trigonal AlB2As3 (P3m1, No. 156) / rVV10 / volume of the unit cell: 214.3 Å³ / number of atoms in the cell: 12